First-principles data

Within DFT (PBEsol), AlFe14Sn [Cmmm, orthorhombic] ((010)-plane biaxial strain: -2%) is found to have a maximum first-shell bond length around aluminum of 2.850 Å and an εzz (z normal to the (010) plane) of 1.245 %.